compound	theory	remark	result
TiAl3-type TaGa$_{3}$	r²SCAN	-	mean Bader basin volume (Ta) 16.2 Å³; mean Bader basin volume (Ga) 15.3 Å³
MoS$_{2}$(0001) (P6$_{3}$/mmc) contacted by Gd$_{2}$BiO$_{2}$(001) (I4/mmm)	r2SCAN+rVV10 with HSE06 band edges	this method failed a lab check: a barrier's change between two metals on one substrate; 4f levels left out	electron barrier 0.62 eV; hole barrier 0.82 eV